First-principles data

According to r2SCAN, sodium strontium tantalum oxide (NaSrTa2O6) (space group R-3, no. 148) has a 300 K resistivity of 8-nm-wide square nanowires calculated with the r²SCAN functional of 47.9 micro-ohm cm.